Computed values

1. FePt5(10-10) surface (P-62m, hexagonal), 16.5 Å slab: v2-sregTM net magnetic moment 0.86 μB/atom
2. Y2CoZn16 (R3m): r2SCAN net magnetic moment 0.00 μB/atom
3. LaGdTa2O8 (P2), 1 + 1 superlattice: PBEsol+SOC net magnetic moment 0.58 μB/atom
4. Sc2MnCuSi4 (Amm2), on the lattice of Sc2MnCuGa4: GAM net magnetic moment 0.23 μB/atom
5. K4Ni3F10 (I4/mmm, tetragonal): r2SCAN+U net magnetic moment 0.00 μB/atom
6. La2(CN2)3 (C2/c, monoclinic): r2SCAN net magnetic moment 0.00 μB/atom
7. YCuMnGe2 (I-4m2): N12 net magnetic moment 0.55 μB/atom
8. Fe3Co2NiSi2 (P42/mcm): r2SCAN net magnetic moment 1.42 μB/atom
9. SrRhV2O8 (P-3m1, trigonal): r2SCAN net magnetic moment 0.08 μB/atom
10. Ca2MnCrN4 (Pmmn, orthorhombic): r2SCAN net magnetic moment 0.00 μB/atom
11. La6Pb2C (Fm-3m): r2SCAN net magnetic moment 0.00 μB/atom
12. orthorhombic scandium(III) molybdate: HSE06 net magnetic moment 0.00 μB/atom
13. CrRh4(110) surface (I4/m, tetragonal), 12.6 Å slab: rVV10 net magnetic moment 0.23 μB/atom
14. Hf3Co4Al (R-3m), on the lattice of Hf3Ru4Al: LDA net magnetic moment 0.24 μB/atom
15. BaZrGe3O9 (P-6c2, hexagonal): r2SCAN net magnetic moment 0.00 μB/atom
16. Mg4VO5 (C2/m, monoclinic): r2SCAN+U net magnetic moment 0.00 μB/atom